AuLaBaTeS2 (Cmcm) by r2SCAN+rVV10 → hole effective mass along a 0.26 m₀, effective hole mass along the crystallographic c axis 1.4 m₀, b-axis hole effective mass 11 m₀